First-principles data

When ScAlV2O8 (I-4m2) is calculated with PET-OMAD-S (machine-learned potential), the volume of the conventional unit cell (Z = 2) is 260.5 Å³.
We ran r²SCAN on MoRuSi (molybdenum ruthenium silicide) (Pnma) and found that its volume of the conventional unit cell (Z = 4) is 167.2 Å³.